Calculated properties

formula	space group	method	result
Br2 Hg1 P2 Y2	R3m	PET-OMat-S (machine-learned potential)	volume of the conventional unit cell (hexagonal axes, Z = 6) 1275 Å³; volume per atom 30.35 Å³
Ge14 Mg1 O48 Re1 Sr16	Fm3̄m	r2SCANh	conventional cell volume 3546 Å³; number of atoms in the cell 320
P1 Se3 Sn4	I4/mmm	r2SCAN meta-GGA	cell volume V 410.4 Å³; number of formula units Z 2
Cl3 Cu1 Rb1	Pbcn	r2SCAN+rVV10	cell volume 493.0 Å³; number of formula units Z 4
Cu3Au-type Pt₃Zn	-	DFT (PBEsol)	cell volume (4 atoms) 58.16 Å³; volume per atom 14.54 Å³
O6 Ti2 Zr1	Cm	CHGNet 0.3.0 (machine-learned potential)	conventional cell volume 215.2 Å³; number of atoms in the cell 18
B1 Gd2 Na1 S5	I4/mcm	DFT (PBE)	unit cell volume (Z = 4) 722.5 Å³
O3 Sc1 Y1	P6₃cm	r2SCAN meta-GGA	volume of the conventional unit cell 401.1 Å³; number of formula units Z 6